V₅Mo₄Ru (P4/mmm, No. 123) was studied in r²SCAN, where its energy above hull equals 22 meV/atom, its cohesive energy equals 5.41 eV/atom, its states at Fermi level equals 0.55 per eV per atom, its unenhanced Sommerfeld coefficient equals 13.0 mJ/(mol K²) and its density equals 8.71 g/cm³.
Ba₂RhZn₃ (Fmmm, No. 69) was studied in r²SCAN, where its energy above hull equals 79 meV/atom, its cohesive energy equals 2.58 eV/atom, its states at Fermi level equals 0.73 per eV per atom, its unenhanced Sommerfeld coefficient equals 10.32 mJ/(mol K²) and its density equals 5.92 g/cm³.
Within r²SCAN, CmIn (P4/mmm) is found to have an energy above hull of 0.0 meV/atom, a cohesive energy of 3.61 eV/atom, a states at Fermi level of 0.66 per eV per atom, an unenhanced Sommerfeld coefficient of 1.88 ×10⁻⁴ k_B/K per atom, a density of 11.01 g/cm³ and a net moment of 0.00 μB per formula unit.
Ba5Pt2Au5 (C2/m) was studied in r²SCAN, where its energy above hull equals 41 meV/atom, its cohesive energy equals 4.02 eV/atom, its states at Fermi level equals 0.51 per eV per atom, its unenhanced Sommerfeld coefficient equals 14.4 mJ/(mol K²), its density equals 9.45 g/cm³ and its formation energy with spin-orbit coupling equals -0.770 eV/atom.